Simulation summary

Within HSE06, a sulfur-on-chlorine substitution (S_Cl) in tetragonal Cs2OsO2Cl4 (space group I4/mmm, no. 139) (25% S-doped) is found to have a mean distance from the doped site to its nearest neighbour of 2.200 Å.